At the DFT-LDA level, Ni2SnO4 [No. 227] (remark: not the ground state; doubtful: it includes the strain energy of another functional's geometry) shows a ΔEf of -1.17 eV/atom.

According to r²SCAN, Gd3Co2Ge3 [No. 63] has a ΔEf of -0.67 eV/atom.

According to r²SCAN, Ti5Rh6In [No. 10] has a ΔEf of -0.79 eV/atom.

According to r2SCAN+U, SrMnGeO5 [P-3m1] has a ΔEf of -2.10 eV/atom.

According to BLYP, Zr2PtAl3 [P3m1] has a ΔEf of -0.33 eV/atom.

According to HSE, BiRhO3 [No. 148] has a ΔEf of -0.97 eV/atom.

According to MACE-MPA-0 (machine-learned potential), La4IrSeS2 [P2/m] has a ΔEf of -1.74 eV/atom.

At the r²SCAN level, ThCmO4 [No. 141] shows a ΔEf of -3.59 eV/atom.

At the r²SCAN level, La5RhIn2 [No. 55] shows a ΔEf of -0.59 eV/atom.

At the r²SCAN level, Ca2CuAl [No. 38] shows a ΔEf of -0.15 eV/atom.

According to rVV10, C6H4ClNO [No. 4] has a ΔEf of -0.06 eV/atom.

At the r²SCAN level, BaSrMg2Si2 [P4mm] shows a ΔEf of -0.47 eV/atom.

According to r²SCAN, PtPdLiGa [P4mm] has a ΔEf of -0.65 eV/atom.

According to r²SCAN, Y4Ru3Ag [No. 123] has a ΔEf of -0.35 eV/atom.

According to r²SCAN, Sc3NiN [No. 63] has a ΔEf of -0.99 eV/atom.

According to r²SCAN, Ba6Pt3Bi [No. 11] has a ΔEf of -0.86 eV/atom.